| formula | space group | theory | unit-cell volume (Z = 2) [Å³] |
|---|---|---|---|
| tetragonal AgHg₂GaS₄ | I4̄2m | DFT-LDA | 363.0 |